Computed values

GeIrTi (space group #62) | LDA | density of states within about 0.4 eV of the Fermi energy: 0.672 states/eV per atom
Sn3Te8Zr (space group #10) | LDA | density of states within about 0.4 eV of the Fermi energy: 0.580 states/eV per atom
HoTe3 (space group Cmcm) | r²SCAN+rVV10 | absorption cross section per unit volume of a small sphere in water from 400 to 700 nm: 23 μm²/μm³ | absorption cross section per unit volume of a small sphere in water from 700 to 1350 nm: 1.9 μm²/μm³
La3ZnAlS7 (space group P63) | r2SCAN | band gap pressure coefficient: -41.5 meV/GPa | calculated volume deformation potential of the band gap aV: 2.40 eV | calculated hydrostatic deformation potential of the lowest direct gap (dE/d ln V): 2.35 eV | bulk modulus: 57.7 GPa
Ti8C5 (space group R-3m) | r2SCAN | Ti 3d orbital occupancy per atom: 2.8 | EF-referenced center of mass of the occupied Ti 3d partial DOS: -2.26 eV | C 2p orbital occupancy per atom: 3.4 | EF-referenced center of mass of the occupied C 2p partial DOS: -3.33 eV
AsBiSe3 (space group #11), electron carriers | HSE06 + spin-orbit coupling | peak thermoelectric power factor per relaxation time at 300 K for a thermopower magnitude of 100 μV/K or more: 3.6 ×10¹⁰ W/(m K² s)
alpha-BW (space group #141) | r2SCAN | a-axis CTE at 300 K: 6.0 ×10⁻⁶ K⁻¹ | b-axis CTE at 300 K: 6.0 ×10⁻⁶ K⁻¹ | coefficient of thermal expansion (CTE) in the c direction at 300 K: 4.3 ×10⁻⁶ K⁻¹ [measured: linear thermal expansion coefficient 6.9 10⁻⁶/K (ceramic)]
SSeSn (space group #31) | r²SCAN+rVV10 shifted to the HSE06 gap | calculated blueshift of the absorption onset from the bandgap: 0.66 eV | E_onset (direct absorption, α = 10/μm): 2.57 eV | 589 nm absorption coefficient due to k-conserving transitions: 1.6 per μm | ideal solar cell efficiency η (thickness L = 0.5 μm, direct absorption): 15.4 %
CaN2OW (space group #1) | r2SCAN | bulk modulus: 147 GPa
La2Au4Zn3Ga (space group P-4m2) | r2SCAN | single-crystal elastic constant C11: 141 GPa | single-crystal elastic constant C12: 54.9 GPa | single-crystal elastic constant C13: 92.0 GPa | single-crystal elastic constant C33: 117 GPa | single-crystal elastic constant C44: 19.0 GPa | single-crystal elastic constant C66: 0.8 GPa
Au3Ba2Ga (space group #25) | r2SCAN | absorption cross section per unit volume of a small sphere in water from 400 to 700 nm: 29 μm²/μm³ | absorption cross section per unit volume of a small sphere in water from 700 to 1350 nm: 9.6 μm²/μm³
NiS3U (space group #62) | HSE06 | calculated energy band gap: 1.2 eV
TiP3O9 (space group Cc) | r²SCAN+U | volume: 13 Å³ per atom
AgAu4Pd3 (space group #12) | r2SCAN | CIELAB lightness L*: 81 | a*: 1 | b*: 4 | C*: 4
AuLaOTe (space group #67) | r2SCAN | Pugh's ductility index (B/G): 2.29 | longitudinal speed of sound: 3.63 km/s | sound velocity vT (shear mode): 1.90 km/s | average sound speed v_avg: 2.13 km/s | ΘD: 222 K | glass limit of κ_lat: 0.51 W/(m K)
CrNi2Rh5 (space group #139) | r²SCAN + spin-orbit coupling | magnetic polarization J (spin only): 0.11 T